| formula | space group | method | unit cell volume [Å³] | number of atoms in the cell |
|---|---|---|---|---|
| Zn₆S₄SeTe | No. 156 | DFT-PBEsol | 252.7 | 12 |
| Ni₂Cr₂Se₅ | No. 12 | r²SCAN+rVV10 | 2606 | 144 |